Within G₀W₀@PBEsol, Zn3Ag (P-6m2) (start: PBEsol) is found to have a lifetime of electrons at 2 eV by G0W0 from PBEsol of 22.3 fs, an inelastic mean free path of electrons at 2 eV by G0W0 from PBEsol of 27.6 nm, a lifetime of holes at 2 eV by G0W0 from PBEsol of 13.4 fs, an inelastic mean free path of holes at 2 eV by G0W0 from PBEsol of 15.8 nm and an inelastic mean free path of electrons at 5 eV by G0W0 from PBEsol of 5.4 nm.
SbSe2 (C2/m) was studied in r²SCAN+D3(BJ), where its lattice constant a equals 11.28 Å, its lattice constant b equals 4.031 Å, its lattice constant c equals 7.939 Å, its density equals 5.466 g/cm³, its mean distance to the nearest neighbour equals 2.512 Å and its β of the conventional cell equals 109.6 °.
Within r²SCAN + SOC, holes in AuRbO2 (Cmcm) is found to have a Seebeck coefficient at 900 K (doping 1e+18 per cm³) of 839 μV/K, a Seebeck coefficient at 900 K (doping 1e+19 per cm³) of 641 μV/K, a Seebeck coefficient at 900 K (doping 1e+20 per cm³) of 442 μV/K and a Seebeck coefficient at 900 K (doping 1e+21 per cm³) of 245 μV/K.
MnPtO2 (R-3m) was studied in PBEsol+DMFT, where its largest lasting moment of a d shell in the paramagnet equals 3.888 μB and its largest instantaneous moment of a d shell equals 3.992 μB.
Within DFT-r2SCAN, C14 Laves phase Fe2Ta is found to have a sizes of spin moments (with spin-orbit coupling, Ta) of 0.27 μB and a net spin moment (with spin-orbit coupling) of 4.29 μB per formula unit.
Ga5RhLa2 (Cmcm) was studied in DFT-r2SCAN, where its states at the Fermi level per eV per atom of its element (La 5d) equals 0.38, its states at the Fermi level per eV per atom of its element (La 4f) equals 0.084, its states at the Fermi level per eV per atom of its element (Rh 4d) equals 0.35, its states at the Fermi level per eV per atom of its element (Ga 4s) equals 0.038 and its states at the Fermi level per eV per atom of its element (Ga 4p) equals 0.20.
Al2AuSr (Cmcm) was studied in DFT-r2SCAN, where its bulk modulus equals 56 GPa.
Zn3Zr4Hf (P4/mmm) was studied in DFT-r2SCAN, where its interband ε2 (0.5 eV) equals 52, its interband ε2 (0.75 eV) equals 45, its interband ε2 (1 eV) equals 34, its interband ε2 (1.25 eV) equals 25, its interband ε2 (1.5 eV) equals 23 and its interband ε2 (2 eV) equals 25.
Within r²SCAN+rVV10, In2CuAgTe2Se2 (C2) (300 K) is found to have a lattice thermal conductivity (a) of 2.1 W/(m K), a lattice thermal conductivity (b) of 1.8 W/(m K) and a lattice thermal conductivity (c) of 2.2 W/(m K).
Within r²SCAN+rVV10, Th2GaTl3Te6 (C2/m) is found to have an electrons per atom (filled shells, Th 6d) of 2.5, an electrons per atom (filled shells, Th 5f) of 0.6, a band centre from the valence band top (filled shells, Th 5f) of -2.06 eV, an electrons per atom (filled shells, Te 5s) of 1.7, a band centre from the valence band top (filled shells, Te 5s) of -11.17 eV and an electrons per atom (filled shells, Te 5p) of 4.3.
Within DFT-r2SCAN, Rh3Ca2As2 (C2/m) is found to have a reflectance (450 nm) of 46 %, a reflectance (550 nm) of 45 %, a reflectance (633 nm) of 48 % and a reflectance (650 nm) of 49 %.
Within SOGGA11, Sb substituting for Mo in ZnMoO4 (P2/c) (1 in 4) is found to have a net spin moment of the cell of 0.959 μB and a largest spin moment on one atom of 0.154 μB.
Within DFT-r2SCAN, ScSnTaO6 (P42nm) is found to have an electron mass (in the ab plane) of 1.8 m_e and an electron mass (along c) of 0.55 m_e.
Within DFT-HSE06, C11H9BrO4 (P2_1) is found to have a computed least direct gap of 2.93 eV and a computed band gap with spin-orbit coupling of 2.93 eV.
MgGaAlTe3Se (P1) (at 600 K) was studied in r²SCAN+rVV10, where its frequency below which heat is carried in 100 nm grains (50%) equals 39 cm-1 and its frequency below which heat is carried in 100 nm grains (90%) equals 81 cm-1.
Pd3LaS4 (Pm-3n) was studied in DFT-r2SCAN, where its vibrational free energy (50 K) equals 36 meV/atom, its vibrational free energy (100 K) equals 32 meV/atom, its vibrational free energy (200 K) equals 15 meV/atom, its vibrational free energy (298 K) equals -13 meV/atom, its vibrational free energy (600 K) equals -140 meV/atom and its vibrational free energy (1000 K) equals -367 meV/atom.
Within HSE12s, Pt5W (P-62m) is found to have a volume of 15.0 Å³/atom.
Within DFT-HSE06, Ag3Cs2H5 (C2/m) is found to have a computed band gap of 2.02 eV.
Neutral hydrogen in an interstitial position in TaCr3Ag2S8 (P2/m) (supercell size: 28 atoms) was studied in PBEsol+DMFT (remark: not the ground state), where its largest lasting moment of a d shell in the paramagnet equals 3.094 μB and its largest instantaneous moment of a d shell equals 3.321 μB.
An arsenic dopant on a sulfur site in GaS (gallium(II) sulfide) (P-6m2) (2i site at (2/3, 1/3, 0.15), under the growth conditions most favorable for the defect) was studied in r²SCAN+rVV10 with HSE06 band edges, where its formation energy with Fermi level at valence band top (charge 0) equals 1.42 eV and its formation energy with Fermi level at valence band top (charge -1) equals 1.92 eV.
Within DD-RSH-CAM, ScGaN2 (R-3m) (+2% uniaxial strain along [0001]) is found to have a computed smallest direct gap of 4.069 eV.
VMnCr (Cmme) (2 + 2 superlattice) was studied in DFT-r2SCAN, where its energy of formation equals 0.10 eV/atom.
HgF2 (mercuric fluoride) (Pnma) (uniaxial strain ∥ [100]: +1%) was studied in DFT-HSE06, where its computed smallest direct gap equals 2.719 eV, its energy relative to the unstrained cell equals 0.364 meV/atom and its uniaxial stress, positive in tension equals 0.830 GPa.
Y2Se (R-3m) (start: r²SCAN) was studied in G₀W₀@r²SCAN, where its lifetime of electrons at 2 eV by G0W0 equals 3.11 fs, its inelastic mean free path of electrons at 2 eV by G0W0 equals 1.1 nm, its lifetime of holes at 2 eV by G0W0 equals 2.3 fs, its inelastic mean free path of holes at 2 eV by G0W0 equals 0.7 nm and its inelastic mean free path of electrons at 5 eV by G0W0 equals 0.4 nm.